1. Al2 In1 Sb3 (Cc): AMSET without the carriers' screening of phonons (r2SCAN's bands fitted to HSE06's, with spin-orbit coupling) Seebeck coefficient calculated with AMSET at 600 K and an electron concentration of 10¹⁹ cm⁻³ -370 uV/K, Fröhlich scattering rate for electrons in the pristine material at 600 K 21.3 per ps